TiBa2OF6 (Cc, monoclinic) by r²SCAN → number of electrons in occupied 2p states per F atom 5.7, centre of gravity of the occupied F 2p states with respect to the top of the valence band -2.12 eV
Sn2Ga2S5 (Pna2_1, orthorhombic) by r²SCAN → number of electrons in occupied 3p states per S atom 4.6, centre of gravity of the occupied S 3p states with respect to the top of the valence band -2.83 eV
Ni2FeGa (Fm-3m) by r²SCAN → number of electrons in occupied 4p states per Ga atom 2.9, band center ε_4p − E_F of occupied Ga states -4.19 eV
Ba4AsPCl2 (P2/m, monoclinic) by r²SCAN+rVV10 → number of electrons in occupied 5p states per Ba atom 6.0, centre of gravity of the occupied Ba 5p states with respect to the top of the valence band -12.86 eV, number of electrons in occupied 4s states per As atom 1.8, centre of gravity of the occupied As 4s states with respect to the top of the valence band -8.29 eV, number of electrons in occupied 4p states per As atom 5.0, centre of gravity of the occupied As 4p states with respect to the top of the valence band -0.36 eV
GaTiMn2 (Fm-3m, cubic) by r²SCAN → number of electrons in occupied 4p states per Ga atom 2.9, band center ε_4p − E_F of occupied Ga states -3.10 eV
Sn2Rh4Ni2B (I4/mmm, tetragonal) by r²SCAN → number of electrons in occupied 5p states per Sn atom 2.5, band center ε_5p − E_F of occupied Sn states -4.36 eV, number of electrons in occupied 2p states per B atom 2.4, band center ε_2p − E_F of occupied B states -5.06 eV
Rb11O5Br (C2/m) by r²SCAN+rVV10 → number of electrons in occupied 4p states per Rb atom 6.0, centre of gravity of the occupied Rb 4p states with respect to the top of the valence band -11.32 eV, number of electrons in occupied 2p states per O atom 5.4, centre of gravity of the occupied O 2p states with respect to the top of the valence band -0.45 eV, number of electrons in occupied 4p states per Br atom 5.7, centre of gravity of the occupied Br 4p states with respect to the top of the valence band -3.97 eV
Mg2Pd4AuSb (R-3m) by r²SCAN → number of electrons in occupied 5p states per Sb atom 3.7, band center ε_5p − E_F of occupied Sb states -4.30 eV
Sn6Nb6La (P6/mmm, hexagonal) by r²SCAN → number of electrons in occupied 5d states per La atom 2.4, band center ε_5d − E_F of occupied La states -1.99 eV, number of electrons in occupied 4f states per La atom 0.1, band center ε_4f − E_F of occupied La states -1.73 eV, number of electrons in occupied 4d states per Nb atom 4.3, band center ε_4d − E_F of occupied Nb states -1.86 eV
In2PtY5 (Pbam, orthorhombic) by r²SCAN → number of electrons in occupied 4d states per Y atom 2.0, band center ε_4d − E_F of occupied Y states -1.73 eV, number of electrons in occupied 5d states per Pt atom 8.9, band center ε_5d − E_F of occupied Pt states -3.79 eV, number of electrons in occupied 5s states per In atom 1.2, band center ε_5s − E_F of occupied In states -5.65 eV
alpha-Ni2ThP2 by r²SCAN → number of electrons in occupied 6d states per Th atom 2.8, number of electrons in occupied 5f states per Th atom 0.7, band center ε_5f − E_F of occupied Th states -2.20 eV, number of electrons in occupied 3d states per Ni atom 8.8, band center ε_3d − E_F of occupied Ni states -2.48 eV, number of electrons in occupied 3p states per P atom 3.7
Ta3AsP6O24 (R3) by r²SCAN → number of electrons in occupied 3p states per P atom 1.0, centre of gravity of the occupied P 3p states with respect to the top of the valence band -6.34 eV, number of electrons in occupied 2p states per O atom 5.0, centre of gravity of the occupied O 2p states with respect to the top of the valence band -4.10 eV
C11H11NO2 (P2_1, monoclinic) by r²SCAN+rVV10 → number of electrons in occupied 2p states per C atom 2.7, centre of gravity of the occupied C 2p states with respect to the top of the valence band -4.56 eV, number of electrons in occupied 1s states per H atom 0.7, centre of gravity of the occupied H 1s states with respect to the top of the valence band -5.32 eV, number of electrons in occupied 2p states per O atom 4.6, centre of gravity of the occupied O 2p states with respect to the top of the valence band -3.52 eV
Zn4AuIrLa2 (Amm2, orthorhombic) by r²SCAN → number of electrons in occupied 5d states per La atom 2.7, band center ε_5d − E_F of occupied La states -2.59 eV, number of electrons in occupied 4f states per La atom 0.2, band center ε_4f − E_F of occupied La states -1.75 eV, number of electrons in occupied 5d states per Ir atom 8.3, band center ε_5d − E_F of occupied Ir states -2.36 eV
Rh7Y4Sb6 (Im-3m, cubic) by r²SCAN → number of electrons in occupied 4d states per Y atom 2.2, band center ε_4d − E_F of occupied Y states -3.18 eV, number of electrons in occupied 4d states per Rh atom 8.4, band center ε_4d − E_F of occupied Rh states -2.83 eV, number of electrons in occupied 5s states per Sb atom 1.5, band center ε_5s − E_F of occupied Sb states -10.56 eV
La4GeTe2Se (P2/m, monoclinic) by r²SCAN+rVV10 → number of electrons in occupied 4p states per Ge atom 3.0, band center ε_4p − E_F of occupied Ge states -1.53 eV, number of electrons in occupied 5s states per Te atom 1.6, band center ε_5s − E_F of occupied Te states -11.93 eV, number of electrons in occupied 5p states per Te atom 4.4, band center ε_5p − E_F of occupied Te states -3.64 eV